Computed values

Q: What does r²SCAN give for B<sub>7</sub>AsO<sub>12</sub> (space group No. 198)?
A: The shear modulus of elasticity is 3 GPa and the modulus of elasticity is 9 GPa.

Task: estimate the r2SCAN + spin-orbit coupling result for n-type carriers in LiSrSbS<sub>3</sub> (space group No. 14).
Answer: maximum power factor divided by relaxation time at 300 K 3.7 ×10¹⁰ W/(m K² s), maximum power factor divided by relaxation time at 600 K 10 ×10¹⁰ W/(m K² s) and maximum power factor divided by relaxation time at 900 K 17 ×10¹⁰ W/(m K² s)

Task: estimate the GGA-PBEsol result for Pb<sub>3</sub>SnSTe<sub>3</sub> (space group No. 160).
Answer: frequency of the lowest Γ-point optical mode (negative values denote imaginary frequencies) 35.63 1/cm

Task: estimate the r2SCAN+rVV10 result for Rb<sub>3</sub>NaAu<sub>2</sub>Bi<sub>2</sub> (space group No. 6).
Answer: volume 35 Å³ per atom